DFT results

According to r2SCAN shifted to the HSE06 gap, Li6ReO6 in P-1 has a calculated absorption onset relative to the band gap of 0.10 eV, a direct absorption onset at α = 10 μm⁻¹ of 1.78 eV, an optical absorption coefficient for vertical transitions at a wavelength of 589 nm of 13 per μm and a limiting efficiency of a 0.5-micrometre-thick solar cell based on the direct absorption spectrum of 16.3 %.

At the r2SCAN+U level, CrFeY₂O₆ in P2₁/c shows a D_calc of 5.70 g/cm3 and an energy above the convex hull of competing phases of 6 meV/atom.

At the DFT (r2SCAN) level, AlCaBaF₇ in P2/c shows a frequency of the highest phonon mode of 687 cm-1, a maximum longitudinal phonon frequency at the Gamma point of 687 cm-1, an average phonon frequency of 290 cm-1, a Debye temperature from the mean phonon frequency of 556 K, a width of the largest phonon bandgap of 83 cm-1 and a zero-point vibrational energy of 53.9 meV/atom.

At the DFT (r2SCAN) level, MnPtSi in Pnma shows a mean Bader atomic volume of manganese of 11.2 Å^3, a mean Bader atomic volume of platinum of 21.1 Å^3 and a mean Bader atomic volume of silicon of 11.2 Å^3.